Task: estimate the PBEsol+DMFT result for AsCo<sub>3</sub> (space group Pm-3n).
Answer: electronic specific-heat coefficient γ 68.20 mJ/(mol K²)